Computed values

HSE06 run on BeRh2O4 [Fd-3m] finished: net magnetic moment μ = 0.0 μ_B/atom
r2SCAN run on HfFeAs [P4/nmm] finished: partial DOS of Hf 5d states at EF per eV and Hf atom = 0.44, partial DOS of Fe 3d states at EF per eV and Fe atom = 0.37, partial DOS of As 4s states at EF per eV and As atom = 0.008, partial DOS of As 4p states at EF per eV and As atom = 0.048
r2SCAN run on YAg3S3 [R-3] finished: static k value = 24
MACE-MPA-0 (machine-learned potential) run on TlScF6 [R-3], at 5 GPa finished: volume = 14 Å^3/atom